formula	space group	case	functional	remark	surface energy [J/m2]
HfIrZn	Cmcm	(041) surface	r2SCAN	-	1.99
Hf8Al	I4/mmm	(001) surface, 6.4 Å film	MS-PBEl	doubtful: it includes the strain energy of another functional's geometry	1.76
YInSn2	Cmmm	(151) surface	r2SCAN	-	0.74
(100)-oriented orthorhombic MnNiGe surface	Pnma	Mn termination above Ni	r2SCAN	-	1.42
gallium aluminum germanide GaAlGe	F-43m	(110) slab, 4.4 Å thick	LDA	doubtful: it includes the strain energy of another functional's geometry	0.87
(11-20)-oriented CaZnAsH surface	R-3m	10.2 Å thick	PET-OMat-S (machine-learned potential)	-	0.59
(110)-oriented calcium gallate surface	Pna21	a half layer of O termination above 2 O and Ga	r2SCAN	-	0.93
(011)-oriented NaPbAt3 surface	Imm2	-	r²SCAN+rVV10	-	0.19
(001)-oriented intermetallic Nb6WMo5 surface	Immm	13.6 Å thick	r2SCAN	-	2.73
(101)-oriented intermetallic RuBe3 surface	P21/c	-	r2SCAN	-	2.52
(321)-oriented intermetallic SrMg2Au4 surface	I4/mmm	-	r2SCAN	-	0.86
MgIn3As3Te	R3m	(10-10) surface	r²SCAN+rVV10	-	0.79